HSE06 gives CrF5 (chromium pentafluoride) (space group Pbcm, orthorhombic) a theoretical energy separation between the highest filled and lowest empty states of 2.948 eV and a largest on-site spin moment of 0.904 μ_B.
r2SCAN shifted to the HSE06 gap + spin-orbit coupling predicts that PbLuCuSe3 (space group Cmcm, orthorhombic) has a theoretical onset energy in excess of the band gap E_g of 0.40 eV, an optical absorption edge at 10 μm⁻¹ (direct transitions only) of 2.19 eV, an absorption coefficient at 589 nm from direct transitions of 5.9 per μm and an ideal solar cell efficiency for a 0.5 μm thick absorber with direct absorption only of 18.3 %.